Computed values

1. PtSO4 (platinum(II) sulfate) (C2/c, no. 15): Boltzmann equation in r²SCAN fractional contribution of intermode tunnelling to κph at room temperature from the phonon Boltzmann equation in r2SCAN 1 %, avg. lattice thermal conductivity (LTC) at room temperature with the r2SCAN meta-GGA 13.6 W/(m·K), ratio of κL in the most conductive direction to that in the least conductive at room temperature (Boltzmann transport, r²SCAN) 1.43, lattice thermal conductivity along the least conductive direction at room temperature (BTE, r2SCAN) 11.41 W/(m·K), mean relative phonon linewidth at room temperature (BTE, r2SCAN) 1.6 %
2. MgZnO2 (P3m1, no. 156), +1.5% biaxial strain in the (0001) plane: GGA-PBEsol bulk modulus K 122 GPa
3. LaMg2Ga2 (I4/mmm, no. 139): r²SCAN density ρ 4.74 g/cc, formation energy ΔEcp relative to the most competing phases -20 meV per atom, E_coh 3.13 eV per atom, Fermi-level density of states 0.33 per eV per atom
4. Li2(OH)Cl (lithium hydroxide chloride) (P4mm, no. 99): the Bethe-Salpeter equation for an X-ray absorption spectrum (on r²SCAN's bands) Li K-edge XANES first-peak cross section (BSE) 15.55 Mb